DFT results

Compound, Symmetry, Theory, Mass per unit volume [g/cc], E_compound − E_competing phases [meV atom⁻¹], Cohesive energy [eV/atom]
cesium barium protactinium oxide (Cs2BaPa2O7), I4/mmm, DFT-r2SCAN, 6.88, -57, 6.31